Calculations on CaYCuSe3 (space group Cmcm) with r²SCAN + SOC yield a undoped conductivity over relaxation time (a, 600 K) of 3.5e-05 ×10¹⁸ per Ω m s, a undoped conductivity over relaxation time (a, 900 K) of 0.0044 ×10¹⁸ per Ω m s, a undoped conductivity over relaxation time (b, 600 K) of 1.2e-05 ×10¹⁸ per Ω m s, a undoped conductivity over relaxation time (b, 900 K) of 0.0014 ×10¹⁸ per Ω m s, a undoped conductivity over relaxation time (c, 600 K) of 2e-05 ×10¹⁸ per Ω m s and a undoped conductivity over relaxation time (c, 900 K) of 0.0021 ×10¹⁸ per Ω m s.